Computed values

* Mo-Ir compound MoIr$_{3}$ (No. 221): MS2 cell volume 56.87 Å³, number of formula units Z 1
* manganese niobium arsenide (MnNbAs$_{2}$) (No. 164): PET-OMat-S (machine-learned potential) unit cell volume 67.90 Å³, number of atoms in the cell 4, volume per atom 16.97 Å³
* yttrium technetium germanide (YTc$_{4}$Ge$_{2}$) (No. 136): r2SCAN unit-cell volume 228.5 Å³, number of formula units Z 2, volume per atom 16.32 Å³
* Cs2Al2As2S (C2/m): WC cell volume 403.6 Å³, number of atoms in the cell 14
* S18Cl2 (C2): r2SCAN+D4 cell volume 1111 Å³, number of formula units Z 2
* Cu2CdSiTeS3 (Cm): r2SCAN+rVV10 volume of the unit cell (Z = 2) 333.0 Å³, volume per atom 20.81 Å³
* magnesium cadmium vanadium fluoride (Mg$_{3}$CdV$_{2}$F$_{12}$) (No. 35): r2SCAN+U volume of the unit cell 436.0 Å³, number of formula units Z 2
* Ti5Si3 (I4/mcm): PBEsol volume of the conventional unit cell (32 atoms) 474.6 Å³
* LaBiSe (P4/nmm): r2SCAN+rVV10 volume of the unit cell (6 atoms) 175.9 Å³, volume per atom 29.31 Å³
* Ga$_{5}$In$_{2}$P$_{6}$Sb (No. 160): HSE06 unit cell volume (hexagonal axes, Z = 3) 964.7 Å³
* Pt4AsS3 (P-42m): r2SCAN conventional cell volume (8 atoms) 154.3 Å³
* Mn-Rh-Hg compound MnRh$_{2}$Hg (No. 11): r2SCAN cell volume 125.5 Å³, number of formula units Z 2, volume per atom 15.69 Å³
* Pb$_{3}$SSe$_{3}$Sn (No. 8): PET-OMat-S (machine-learned potential) volume of the conventional unit cell 462.1 Å³, number of atoms in the cell 16, volume per atom 28.88 Å³
* bismuth gallium telluride (Bi$_{3}$GaTe$_{6}$) (No. 12): r2SCAN+rVV10 unit cell volume (40 atoms) 1401 Å³
* 4H-Ag: CHGNet 0.3.0 (machine-learned potential) conventional cell volume 71.94 Å³, number of atoms in the cell 4
* LaAsO4 (I41/amd): PET-OMAD-S (machine-learned potential) unit cell volume (Z = 4) 368.9 Å³
* Li2ZnSiS4 (I-4): r2SCAN unit cell volume 309.7 Å³, number of atoms in the cell 16
* lead molybdenum oxide (Pb$_{2}$MoO$_{5}$) (No. 12): SevenNet-l3i5 (machine-learned potential) cell volume (32 atoms) 598.1 Å³, volume per atom 18.69 Å³
* W-Ru compound WRu$_{3}$ (No. 25): PBEsol unit cell volume (4 atoms) 55.64 Å³
* Mg-Cd compound MgCd$_{2}$ (No. 227): PBE unit cell volume 549.3 Å³, number of formula units Z 8
* rubidium copper bromide (RbCuBr$_{2}$) (No. 15): r2SCAN+rVV10 unit cell volume (Z = 4) 474.6 Å³
* W-Al compound W$_{3}$Al$_{4}$ (No. 139): PET-MAD-S 1.6 (machine-learned potential) unit cell volume 213.4 Å³, number of atoms in the cell 14
* WNi4 (I4/m): PBEsol unit cell volume 112.7 Å³, number of formula units Z 2
* Ba2Al7Sn (P-4m2): r2SCAN cell volume 245.9 Å³, number of atoms in the cell 10
* Cl$_{20}$S$_{24}$Sn$_{17}$Te$_{7}$ (No. 1): r2SCAN+rVV10 unit cell volume 1933 Å³, number of formula units Z 1, volume per atom 28.43 Å³
* thallium copper zinc fluoride (Tl$_{3}$CuZn$_{2}$F$_{9}$) (No. 12): r2SCAN unit cell volume 422.4 Å³, number of formula units Z 2
* BiCoK$_{3}$MgO$_{6}$ (No. 5): HSEsol conventional cell volume 316.2 Å³, number of atoms in the cell 24
* stannite-type CoCu$_{2}$S$_{4}$Sn: r2SCAN volume of the unit cell 310.2 Å³, number of atoms in the cell 16, volume per atom 19.39 Å³
* copper cobalt fluoride (CuCoF$_{5}$) (No. 15): r2SCAN+U volume of the unit cell (Z = 4) 350.6 Å³
* copper oxide (Cu$_{2}$O) (No. 224): HSE06 volume of the conventional unit cell 78.48 Å³, number of atoms in the cell 6
* HgAlSF (P3m1): rVV10 conventional cell volume 94.54 Å³, number of formula units Z 1
* B$_{2}$Ba$_{2}$CaO$_{6}$ (No. 166): r2SCAN cell volume (hexagonal axes) 457.6 Å³, number of formula units Z 3